{"formula": "tungsten disulfide (WS₂)", "sg": "No. 166", "xc": "rev-vdW-DF2", "cell volume V (hexagonal axes, 9 atoms) [Å³]": 160.9}
{"formula": "IrAgZnGa", "sg": "No. 216", "xc": "DFT-LDA", "volume of the conventional unit cell (Z = 4) [Å³]": 224.4}
{"formula": "LaY₃Rh₄", "sg": "No. 166", "xc": "r²SCAN", "unit cell volume (hexagonal axes) [Å³]": 497.0, "number of formula units Z": 3}
{"formula": "Zr₃Pt₂Se₁₀", "sg": "No. 12", "xc": "r2SCAN+D3(BJ)", "cell volume V [Å³]": 729.1, "number of formula units Z": 2}
{"formula": "RbPdF₃", "sg": "No. 221", "xc": "GGA-PBE", "cell volume V (5 atoms) [Å³]": 82.60, "volume per atom [Å³]": 16.52}
{"formula": "CaCu3Ge2", "sg": "P6/mmm", "xc": "r²SCAN", "unit cell volume (6 atoms) [Å³]": 97.56}
{"formula": "LaPtNiGa", "sg": "No. 160", "xc": "r²SCAN", "unit cell volume (hexagonal axes) [Å³]": 237.0, "number of atoms in the cell": 12}
{"formula": "pyrope (Mg₃Al₂Si₃O₁₂)", "xc": "DFT-LDA", "cell volume [Å³]": 1462, "number of formula units Z": 8}
{"formula": "Ca₁₂AuZn₆", "sg": "No. 204", "xc": "r²SCAN", "cell volume V (38 atoms) [Å³]": 1123}
{"formula": "Sr5MgSn2O", "sg": "Cm", "xc": "SevenNet-l3i5 (machine-learned potential)", "unit cell volume [Å³]": 549.3, "number of atoms in the cell": 18, "volume per atom [Å³]": 30.52}
{"formula": "NbZrTa₂Si₂", "sg": "No. 107", "xc": "rVV10", "cell volume V [Å³]": 214.7, "number of formula units Z": 2, "volume per atom [Å³]": 17.89}
{"formula": "Li₁₄Fe₂O₉", "sg": "No. 1", "xc": "PBE+U", "volume of the unit cell (Z = 1) [Å³]": 237.8}
{"formula": "InGaS2", "sg": "Pmn21", "xc": "r2SCAN+rVV10", "unit-cell volume [Å³]": 175.9, "number of atoms in the cell": 8}
{"formula": "Ca₂MgGeN", "sg": "No. 123", "xc": "optB86b-vdW", "volume of the conventional unit cell [Å³]": 98.09, "number of atoms in the cell": 5}
{"formula": "MgAg₂SiTe₄", "sg": "No. 39", "xc": "GGA-PBEsol", "volume of the unit cell (Z = 4) [Å³]": 978.1}
{"formula": "RbSb", "sg": "No. 19", "xc": "rVV10", "unit cell volume [Å³]": 688.5, "number of formula units Z": 8, "volume per atom [Å³]": 43.03}
{"formula": "ordered Mg₀.₂₅Cd₀.₇₅S", "sg": "No. 31", "xc": "r²SCAN", "unit cell volume [Å³]": 394.9, "number of atoms in the cell": 16}
{"formula": "Ga₂S₂Te", "sg": "No. 109", "xc": "r2SCAN+D3(BJ)", "unit cell volume [Å³]": 506.2, "number of formula units Z": 4, "volume per atom [Å³]": 25.31}
{"formula": "Cs₄ErY₃Se₈", "sg": "No. 166", "xc": "r2SCAN+rVV10", "cell volume (hexagonal axes, 48 atoms) [Å³]": 1525, "volume per atom [Å³]": 31.77}
{"formula": "In4PAs2Sb", "sg": "Pmm2", "xc": "GGA-PBE", "conventional cell volume [Å³]": 243.0, "number of formula units Z": 1}
{"formula": "Be2Cd3Se3Te2", "sg": "R3m", "xc": "GGA-PBEsol", "conventional cell volume (hexagonal axes) [Å³]": 770.2, "number of formula units Z": 3}
{"formula": "ZnAmCl₄", "sg": "No. 88", "xc": "r2SCAN+rVV10", "unit cell volume (24 atoms) [Å³]": 585.6}
{"formula": "Cu3SbSe4", "sg": "Pc", "xc": "GGA-PBEsol", "cell volume (16 atoms) [Å³]": 355.9}
{"formula": "MgS", "sg": "F-43m", "xc": "HSE", "unit-cell volume (8 atoms) [Å³]": 181.7}